Simulation summary

Task: estimate the OFR2 result for NiAu3 in P4/mmm.
Answer: cell volume (4 atoms) 61.75 Å³